Calculated properties

We ran r²SCAN on Sc2Rh5SnSi2 in P4/mbm, #127 and found that its Sc 3d partial density of states at the Fermi level per eV per Sc atom is 0.47, its Rh 4d partial density of states at the Fermi level per eV per Rh atom is 0.32, its Sn 5s partial density of states at the Fermi level per eV per Sn atom is 0.048, its Sn 5p partial density of states at the Fermi level per eV per Sn atom is 0.18 and its Si 3p partial density of states at the Fermi level per eV per Si atom is 0.14.
When Er2CoAl3 in P63/mmc, #194 is calculated with r²SCAN, the Er 5d partial density of states at the Fermi level per eV per Er atom is 0.64, the Co 3d partial density of states at the Fermi level per eV per Co atom is 0.58 and the Al 3p partial density of states at the Fermi level per eV per Al atom is 0.19.
We ran r²SCAN on Ca5Ni9P7 in P-6, #174 and found that its Ca 3d partial density of states at the Fermi level per eV per Ca atom is 0.20, its Ni 3d partial density of states at the Fermi level per eV per Ni atom is 0.82 and its P 3p partial density of states at the Fermi level per eV per P atom is 0.46.
When HfNi4Al3 in P4/mmm is calculated with r²SCAN, the Hf 5d partial density of states at the Fermi level per eV per Hf atom is 0.64, the Ni 3d partial density of states at the Fermi level per eV per Ni atom is 0.48 and the Al 3p partial density of states at the Fermi level per eV per Al atom is 0.25.
When Zr2Te in C2/m, #12 is calculated with r2SCAN+rVV10, the Zr 4d partial density of states at the Fermi level per eV per Zr atom is 0.74, the Te 5s partial density of states at the Fermi level per eV per Te atom is 0.007 and the Te 5p partial density of states at the Fermi level per eV per Te atom is 0.083.
When Y4Ru3Pd in P4/mmm, #123 is calculated with r²SCAN, the Y 4d partial density of states at the Fermi level per eV per Y atom is 0.40, the Ru 4d partial density of states at the Fermi level per eV per Ru atom is 0.43 and the Pd 4d partial density of states at the Fermi level per eV per Pd atom is 0.097.
When Zr3RhSe in Cmcm is calculated with r²SCAN, the Zr 4d partial density of states at the Fermi level per eV per Zr atom is 0.53, the Rh 4d partial density of states at the Fermi level per eV per Rh atom is 0.24 and the Se 4p partial density of states at the Fermi level per eV per Se atom is 0.050.
When Ba3Au2Bi2 in C2/m, #12 is calculated with r2SCAN+rVV10, the Ba 5d partial density of states at the Fermi level per eV per Ba atom is 0.43, the Au 5d partial density of states at the Fermi level per eV per Au atom is 0.050, the Bi 6s partial density of states at the Fermi level per eV per Bi atom is 0.036 and the Bi 6p partial density of states at the Fermi level per eV per Bi atom is 0.67.
We ran r²SCAN on TiNi3-type ThPd3 in P63/mmc, #194 and found that its Th 6d partial density of states at the Fermi level per eV per Th atom is 0.32, its Th 5f partial density of states at the Fermi level per eV per Th atom is 0.087 and its Pd 4d partial density of states at the Fermi level per eV per Pd atom is 0.063.
When Ag2Au6Sb in Cmmm is calculated with r²SCAN, the Ag 4d partial density of states at the Fermi level per eV per Ag atom is 0.044, the Au 5d partial density of states at the Fermi level per eV per Au atom is 0.087, the Sb 5s partial density of states at the Fermi level per eV per Sb atom is 0.047 and the Sb 5p partial density of states at the Fermi level per eV per Sb atom is 0.61.
When Ca4Sn2N in I41/amd, #141 is calculated with r²SCAN, the Ca 3d partial density of states at the Fermi level per eV per Ca atom is 0.30, the Sn 5s partial density of states at the Fermi level per eV per Sn atom is 0.075, the Sn 5p partial density of states at the Fermi level per eV per Sn atom is 0.76 and the N 2p partial density of states at the Fermi level per eV per N atom is 0.14.
When La5YMg6 in Cmmm, #65 is calculated with r²SCAN, the La 5d partial density of states at the Fermi level per eV per La atom is 1.48, the La 4f partial density of states at the Fermi level per eV per La atom is 0.13 and the Y 4d partial density of states at the Fermi level per eV per Y atom is 1.46.